Q: What does DFT-HSE06 give for Cs2PtTe8Se8 (P-4b2)?
A: The computed bandgap is 1.28 eV.

Q: What does DFT-r2SCAN give for Ca2Pt3Sn (R-3m)?
A: The mean Bader effective charge QB of Ca is 1.40 e, the mean Bader effective charge QB of Pt is -1.05 e and the mean Bader effective charge QB of Sn is 0.36 e.

Q: What does DFT-r2SCAN give for rhombohedral Fr2RbAmF6 (R-3m)?
A: The size of the spin moment per americium atom with spin-orbit interaction included is 5.19 μ_B and the total ms (with SOC) is 5.83 μB per formula unit.

Task: estimate the DSH result for C18H8N4O2 (C2/m) (at 2 GPa).
Answer: computed minimum direct band gap 3.326 eV

Q: What does DFT-r2SCAN give for orthorhombic BaRh2B2 (Fddd)?
A: The electric field gradient (EFG) Vzz at barium nuclei is -9.66 ×10²¹ V/m², the Ba-site field-gradient asymmetry parameter is 0.61, the Ba NQCC (absolute value) is 55.1 MHz, the highest NQR transition frequency for Ba is 29.2 MHz, the electric field gradient (EFG) Vzz at rhodium nuclei is 11.6 ×10²¹ V/m² and the Rh-site field-gradient asymmetry parameter is 0.28.

Task: estimate the DFT-r2SCAN result for elpasolite Cs2NaScF6 (Fm-3m).
Answer: volume per atom 17.1 Å^3/atom

Q: What does r2SCAN+rVV10 give for HfGeO4(001) on Bi2Se3(0001)?
A: The ideal work of separation is 0.32 J m⁻², the minimum distance across the interface d_min is 3.07 Å and the interfacial dipole is 0.17 eV.

Task: estimate the DFT-HSE06 result for orthorhombic BaCaMnS3 (Cmcm).
Answer: computed bandgap 2.80 eV

Q: What does DFT-PBEsol give for monoclinic V2Ni7 (C2/m) (remark: doubtful: it relaxed to a cell whose proportions differ from the given one's by over 8%)?
A: The electronic DOS in a window of about ±0.2 eV centered on the Fermi energy is 1.002 states/eV per atom.

Task: estimate the DFT-r2SCAN result for amorphous Si-Al-O-N (cation ratio Si:Al = 79:21, N/(N+O) = 0.62) (remark: a learned potential made the glass).
Answer: static relative permittivity 7.603

Task: estimate the DFT-HSE06 result for P incorporated on the C sublattice complexed with F incorporated on the C sublattice in 4H-SiC.
Answer: (2+/1+) level relative to the valence band maximum 2.36 eV, (2+/1+) level's depth below the conduction band minimum 0.78 eV, (1+/0) level relative to the valence band maximum 2.55 eV and (1+/0) level's depth below the conduction band minimum 0.59 eV

Q: What does PET-OMAD-S (machine-learned potential) give for rhombohedral Nb2V3Al (R-3m) (ε_biax = -2.4% in the (11-20) plane) (remark: without LO-TO splitting)?
A: The highest optical phonon frequency at Γ is 476 1/cm.

Q: What does r2SCAN + SOC give for holes in orthorhombic BaAuSeF (Cmme)?
A: The highest power factor normalised by the relaxation time at 600 K with a Seebeck coefficient of magnitude no less than 100 microvolts per K is 10 ×10¹⁰ W/(m K² s) and the highest power factor normalised by the relaxation time at 900 K with a Seebeck coefficient of magnitude no less than 100 microvolts per K is 20 ×10¹⁰ W/(m K² s).

Q: What does r2SCAN+rVV10 give for monoclinic Ba2SrCaSe4 (P2/m)?
A: The shear elastic modulus is 27.2 GPa, the modulus of elasticity is 67.8 GPa, the Poisson coefficient is 0.25, the crystal density is 4.67 g/cm³, the K is 44.7 GPa and the AU is 0.80.

Task: estimate the DFT-r2SCAN result for triclinic KPr(SO4)2 (P-1) (at a temperature of 600 K).
Answer: median MFP of heat-carrying phonons 3.7 nm, median phonon group velocity (heat-carrying modes) 2.4 km/s and median lifetime of heat-carrying phonons 1.4 ps

Task: estimate the r2SCAN+U result for triclinic BaFeSn2F8 (P-1).
Answer: Ba-projected mean phonon frequency 88 1/cm, Fe-projected mean phonon frequency 196 1/cm, Sn-projected mean phonon frequency 132 1/cm and F-projected mean phonon frequency 231 1/cm